* trigonal Ga2NP (P3m1, trigonal): PBEsol cell volume V (Z = 3) 185.5 Å³
* orthorhombic V-Au-Ga compound VAu5Ga2 (Pmc21, orthorhombic): r2SCAN cell volume V (16 atoms) 272.2 Å³
* trigonal ordered CdSe0.5Te0.5 (P3m1, trigonal): PET-MAD-S 1.6 (machine-learned potential) cell volume V (4 atoms) 128.1 Å³
* hexagonal YAcCl6 (yttrium actinium chloride) (P-6, hexagonal): r²SCAN+rVV10 cell volume V (Z = 1) 208.1 Å³
* triclinic CaCO3 (P-1, triclinic): r2SCAN cell volume V 119.9 Å³, number of atoms in the cell 10
* trigonal CaMn2Te3 (calcium manganese telluride) (P-3m1, trigonal): PBEsol (remark: not the ground state) cell volume V 152.5 Å³, number of atoms in the cell 6
* monoclinic Eu2TiF8 (europium titanium fluoride) (C2/m, monoclinic): r2SCAN cell volume V (22 atoms) 321.9 Å³
* TiCu4 (I4/m): EAM (force field) cell volume V 129.4 Å³, number of formula units Z 2
* tetragonal Na3GaI4 (sodium gallium iodide) (I4/mmm, tetragonal): PBEsol cell volume V (16 atoms) 528.1 Å³, volume per atom 33.00 Å³
* monoclinic Te2O5 (P21, monoclinic): r²SCAN+rVV10 cell volume V (Z = 2) 192.5 Å³
* rhombohedral Li2TaNbO6 (lithium tantalum niobium oxide) (R3, rhombohedral): PET-OMat-S (machine-learned potential) cell volume V (hexagonal axes) 327.9 Å³, number of atoms in the cell 30
* tetragonal Tl-Ga-Bi compound TlGaBi2 (P4/mmm, tetragonal): PET-MAD-S 1.6 (machine-learned potential) (remark: doubtful: it relaxed to a cell whose proportions differ from the given one's by over 8%) cell volume V 113.9 Å³, number of formula units Z 1